| compound | space group | method | remark | result |
|---|---|---|---|---|
| Rh2Be | I4/mmm | r²SCAN | - | cell volume 69.78 Å³; number of atoms in the cell 6; volume per atom 11.63 Å³ |
| CdMg3STe3 | Pmm2 | r²SCAN+D4 | - | cell volume 244.0 Å³; number of atoms in the cell 8 |
| CsLi2SbBr6 | R-3 | LDA | - | cell volume (hexagonal axes, 30 atoms) 991.2 Å³; volume per atom 33.04 Å³ |
| Sr2PdCoSi2 | P-4m2 | MS-PBEl | - | cell volume 150.1 Å³; number of formula units Z 1 |
| Ir7Al3 | C2/m | r²SCAN | - | cell volume 279.4 Å³; number of formula units Z 2; volume per atom 13.97 Å³ |
| Re3N4 | I-43d | r²SCAN | - | cell volume 360.6 Å³; number of formula units Z 4 |
| Ge2BiSb3S8 | C222 | PET-MAD-S 1.6 (machine-learned potential) | - | cell volume 659.9 Å³; number of formula units Z 2 |
| BeCo2Si | P4/mmm | HSE12s | - | cell volume 36.35 Å³; number of atoms in the cell 4; volume per atom 9.089 Å³ |
| HfZr2Rh | P4/mmm | GGA-PBEsol | - | cell volume 77.48 Å³; number of formula units Z 1 |
| SnGeC14 | P-4m2 | GGA-PBE | - | cell volume 122.8 Å³; number of formula units Z 1 |
| Ce2GaNbN5 | Cmc2_1 | r²SCAN | - | cell volume 454.0 Å³; number of atoms in the cell 36 |
| ScTiAl2 | I4/mmm | r²SCAN | - | cell volume (8 atoms) 142.3 Å³; volume per atom 17.79 Å³ |
| MnNiSn4 | P4/mmm | BEEF-vdW | not the ground state | cell volume 133.6 Å³; number of atoms in the cell 6 |
| Sn2GeO3 | P-6m2 | GGA-PBEsol | - | cell volume (Z = 1) 86.30 Å³ |
| Mn2Te3O8 | C2/c | r²SCAN | - | cell volume (Z = 4) 815.4 Å³ |
| LaSn2Ge2 | P-3m1 | r²SCAN+SOC | - | cell volume 134.3 Å³; number of atoms in the cell 5 |